Simulation summary

Y₃Al₅O₁₂(110) covered by LaYO₃(100) was studied in r²SCAN+rVV10 with HSE06 band edges, where its valence offset (film less substrate) equals 0.55 eV. Within optB86b-vdW, the (11-20) surface of PdCo2NiGe2 [P3m1] (6.0 Å film) is found to have a work function of 4.9 eV. Within r²SCAN+U, alpha-UNa₃O₄ is found to have a formation energy of -2.6 eV per atom. In experiments on UNa3O4 (phase not stated), the formation enthalpy is -483.6 kcal/mol. Within r2SCAN, monoclinic HfCrCuS₄ [#8] (T/K = 600) is found to have a lattice thermal conductivity of 2.0 W/(m K), an isotopically pure lattice thermal conductivity of 2.0 W/(m K), a lattice thermal conductivity in 100 nm grains of 1.4 W/(m K), a lattice thermal diffusivity of 0.97 mm²/s, an isochoric heat capacity of 2.06 MJ/(m³ K) and a heat capacity weighted anharmonic linewidth percent of frequency of 7.0. orthorhombic NbTiSi₄ [#22] was studied in HSE12s, where its theoretical band gap equals 0.0 eV. Within r²SCAN+rVV10, K(110) on HfO2(−111) (baddeleyite structure) (remark: this method failed a lab check: a work of adhesion's change between two substrates) is found to have a work of separation of 0.49 J/m², a work of adhesion (at most twice the metal's surface energy) of 0.26 J/m² and a contact angle of 0 degrees. Sr3PdCu3 [C2/m] was studied in r2SCAN, where its resistivity times mean free path along worst axis equals 35.9 ×10⁻¹⁶ Ω m². Within r2SCAN, hexagonal Bi₂PtMg₆ [#189] is found to have a states at the Fermi level per eV per atom of its element (Pt 5d) of 0.087, a states at the Fermi level per eV per atom of its element (Bi 6s) of 0.011 and a states at the Fermi level per eV per atom of its element (Bi 6p) of 0.85. PdPt3Cu2 [P-3m1] was studied in r2SCAN, where its mean Bader charge (Pd) equals 0.09 e, its mean Bader charge (Pt) equals -0.26 e and its mean Bader charge (Cu) equals 0.35 e. orthorhombic Sc₄SiCSb [#63] was studied in r2SCAN, where its electrons per atom (filled shells, Sb 5s) equals 1.6, its band centre from the Fermi level (filled shells, Sb 5s) equals -10.28 eV, its electrons per atom (filled shells, Sb 5p) equals 4.0 and its band centre from the Fermi level (filled shells, Sb 5p) equals -3.49 eV. rhombohedral GaCu₄P₁₀ [#160] was studied in r2SCAN, where its electrons per atom (filled shells, Cu 3d) equals 9.7, its band centre from the Fermi level (filled shells, Cu 3d) equals -2.72 eV, its electrons per atom (filled shells, Ga 4s) equals 1.3, its band centre from the Fermi level (filled shells, Ga 4s) equals -6.02 eV, its electrons per atom (filled shells, Ga 4p) equals 2.1 and its band centre from the Fermi level (filled shells, Ga 4p) equals -3.55 eV. A Se-on-S antisite defect in monoclinic InCuSeS [#9] (in the growth limit that most favours this defect) was studied in r²SCAN with HSE06 band edges, where its formation energy with Fermi level at valence band top (charge 0) equals 0.01 eV. Within r²SCAN+rVV10, 1T-HfS₂ [#164] is found to have a mean Bader charge (Hf) of 2.24 e and a mean Bader charge (S) of -1.12 e. Within r²SCAN+U, the triclinic SrCo₂P₂O₈ (0 0 1) surface [#2] (outermost layer Sr, subsurface O, from the bulk band edges) is found to have a surface ionization energy of 4.6 eV. Within r2SCAN, orthorhombic PtCuSbS₃ [#19] is found to have an electron density of states mass of 1.1 m_e, an effective density of conduction states at 300 K of 3e+19 per cm³, a distance to the next conduction band of 0.00 eV, a hole mass of 1.1 m_e, a hole density of states mass of 2.2 m_e and an effective density of valence states at 300 K of 8.3e+19 per cm³. Within the study of adsorption in HSE06+D4 (starting from r²SCAN's structures), the triclinic W₂LaLiO₈ (1 0 0) surface [#2] is found to have an adsorption energy of H by HSE06+D4 of 0.47 eV.